orthorhombic SnAlLa2 (Amm2, #38) was studied in r²SCAN, where its Al–Sn nearest-neighbor distance equals 2.80 Å, its La–Al nearest-neighbor distance equals 3.33 Å and its La–Sn nearest-neighbor distance equals 3.35 Å.

Within GGA-PBEsol, tetragonal NiPtLa2N (P4/mmm, #123) is found to have a heat of formation of -0.94 eV atom⁻¹.

Within r²SCAN, rhombohedral Al2ZnBa (R-3m, #166) is found to have a mean ε2 over 800–2500 nm (interband only, no Drude term) of 19.

orthorhombic NiZr3O (Cmcm, #63) (evaluated at temperature T = 300 K) was studied in r²SCAN, where its median phonon mean free path for heat conduction equals 39 nm, its median velocity of the phonons responsible for heat conduction equals 2.9 km/s and its median phonon scattering time for heat-carrying modes equals 11 ps.

Within r²SCAN, orthorhombic GaInZn2 (Cmcm, #63) is found to have a Zn–Ga nearest-neighbor distance of 2.56 Å and an In–Ga nearest-neighbor distance of 2.99 Å.

orthorhombic NiCoCa2N2 (Pmmm, #47) was studied in r²SCAN, where its V/N equals 14.5 Å³ per atom.

Within vdW-DF2, rock-salt KCl is found to have a heat of formation of -2.28 eV atom⁻¹. Experimentally, it has a formation enthalpy of -2.2633 eV/atom (298.15 K).

The 237Np Mössbauer parameters of monoclinic NpMnNa2Se4 (P2/m, #10) was studied in r²SCAN, where its isomer shift at Np nuclei (NpAl2 standard) equals 0.00 mm/s.

trigonal BiPbAu (P3m1, #156) was studied in r²SCAN (remark: doubtful: it relaxed to a cell whose proportions differ from the given one's by over 8%), where its lowest q = 0 optical phonon frequency ν_opt (minus sign if imaginary) equals 63.47 cm⁻¹.

LiNbCoGa (F-43m) (carriers: electrons) was studied in full matrix elements in PBEsol, on HSE06's bands, where its μ_n computed using full matrix elements equals 15 cm²/Vs.

Within r²SCAN+rVV10 with HSE06 band edges, a Pm-3m ZrIr3(111) contact on P3_121 selenium(10-10) (remark: this method failed a lab check: a barrier's change between two metals on one substrate) is found to have a Schottky barrier Φ_n of 1.31 eV and a Schottky barrier Φ_p of 0.27 eV.

hexagonal Al3FeSc2 (P6_3/mmc, #194) was studied in r²SCAN + spin-orbit coupling, where its μ_orb of Sc (spins ∥ [120]) equals -0.003 μB and its orbital moment μ_L of Sc for spins parallel to the a axis equals 0.000 μB.